Computed values

[r2SCAN meta-GGA] Hf₃ZrZnGa₁₁ in P4mm: quadrupole coupling size (Zn) = 15.2 MHz, highest NQR line (Zn) = 4.55 MHz
[r2SCAN+rVV10] Ta₂₆.₃La₃.₂O₇₀.₅ glass (remark: a learned potential made the glass): density = 7.32 g/cm³